Calculated properties

Sc₄MgPdGa₂ in R-3m, No. 166 | DFT (r2SCAN) | cell volume V (hexagonal axes): 463.7 Å³ | number of formula units Z: 3
Ni₄Pt₄Cu₆Sb₅ in I-4, No. 82 | DFT (r2SCAN) | cell volume V: 571.9 Å³ | number of formula units Z: 2
CdCl2-type NiCl2 in R-3m | rev-vdW-DF2 | cell volume V (hexagonal axes): 174.7 Å³ | number of formula units Z: 3
BeAlH5 in P21 | DFT (r2SCAN) | cell volume V: 123.5 Å³ | number of formula units Z: 2
Ti2ZnGa3 in Cmmm | HISS | cell volume V (Z = 2): 180.7 Å³ | volume per atom: 15.06 Å³
K₂MnV₂O₇ in P4₂/mnm, No. 136 | r2SCAN+rVV10 | cell volume V (Z = 4): 790.6 Å³
InGa₂Te₃ in C2/m, No. 12 | r2SCAN+rVV10 | cell volume V: 772.1 Å³ | number of atoms in the cell: 24
ZrTiSi2 in P21/m | MACE-MPA-0 (machine-learned potential) | cell volume V: 130.6 Å³ | number of atoms in the cell: 8
In2AlPSb2 in F222 | PET-OMAD-S (machine-learned potential) | cell volume V: 557.9 Å³ | number of atoms in the cell: 24 | volume per atom: 23.25 Å³
RhTe3 in Pnnm | DFT (r2SCAN) | cell volume V: 420.3 Å³ | number of atoms in the cell: 16
Hf₂Co₃Al in Cmmm, No. 65 | DFT-PBEsol | cell volume V (Z = 2): 168.1 Å³
Zr₃Al₃Si₂C₄ in P-3m1, No. 164 | mBEEF | cell volume V: 161.6 Å³ | number of atoms in the cell: 12
PmMg₄Zn₂ in Fmmm, No. 69 | DFT (r2SCAN) | cell volume V: 595.8 Å³ | number of formula units Z: 4
CaSnTi₂O₆ in P4/mmm, No. 123 | PBEsol+U | cell volume V: 118.4 Å³ | number of atoms in the cell: 10
YMnAl in P4/nmm | DFT-PBEsol | cell volume V (6 atoms): 118.4 Å³
Li₃NiCo₂O₆ in C2/m, No. 12 | r2SCAN+U | cell volume V (Z = 2): 194.9 Å³
TiNbC₂ in P4/mmm, No. 123 | DFT-PBEsol | cell volume V (Z = 1): 41.98 Å³
Li₂TaNbS₆ in R3, No. 146 | DFT-PBEsol | cell volume V (hexagonal axes): 1113 Å³ | number of atoms in the cell: 60
AlGa₃AsSb₃ in Pmm2, No. 25 | DFT-PBEsol | cell volume V: 216.5 Å³ | number of formula units Z: 1
Ti₂WP₂ in P4/mbm, No. 127 | BLYP | cell volume V: 150.3 Å³ | number of atoms in the cell: 10 | volume per atom: 15.03 Å³
ZnMoF₅ in P2₁/c, No. 14 | r2SCAN+U | cell volume V: 381.9 Å³ | number of atoms in the cell: 28
TiRhBi in F-43m | vdW-DF3-opt2 | cell volume V (Z = 4): 241.8 Å³
Pt₃Se₄ in C2/m, No. 12 | MACE-MPA-0 (machine-learned potential) | cell volume V: 294.8 Å³ | number of atoms in the cell: 14
W2MoS3Se3 in Cm | optB88-vdW | cell volume V: 359.4 Å³ | number of formula units Z: 2